First-principles data

We ran r²SCAN + spin-orbit coupling on free carriers (electrons) in monoclinic tin(II) tetrafluoroborate (C2/m) and found that its S (900 K, doping 1e+18 cm⁻³) is -685 uV/K, its S (900 K, doping 1e+19 cm⁻³) is -487 uV/K, its S (900 K, doping 1e+20 cm⁻³) is -291 uV/K and its S (900 K, doping 1e+21 cm⁻³) is -116 uV/K.

When holes in YAlGeO5 (Pbam) is calculated with r²SCAN + spin-orbit coupling (remark: The holes are so heavy that they may hop rather than move in bands, which the calculation assumes), the S (900 K, doping 1e+18 cm⁻³) is 853 uV/K, the S (900 K, doping 1e+19 cm⁻³) is 655 uV/K, the S (900 K, doping 1e+20 cm⁻³) is 457 uV/K and the S (900 K, doping 1e+21 cm⁻³) is 258 uV/K.

We ran r²SCAN + spin-orbit coupling on hole transport in orthorhombic SnB2S4 (Cccm) and found that its S (900 K, doping 1e+18 cm⁻³) is 685 uV/K, its S (900 K, doping 1e+19 cm⁻³) is 486 uV/K, its S (900 K, doping 1e+20 cm⁻³) is 290 uV/K and its S (900 K, doping 1e+21 cm⁻³) is 106 uV/K.

We ran HSE06 + spin-orbit coupling on free carriers (electrons) in monoclinic bismuth tungstate (C2/m) and found that its S (900 K, doping 1e+18 cm⁻³) is -757 uV/K, its S (900 K, doping 1e+19 cm⁻³) is -558 uV/K, its S (900 K, doping 1e+20 cm⁻³) is -360 uV/K and its S (900 K, doping 1e+21 cm⁻³) is -161 uV/K.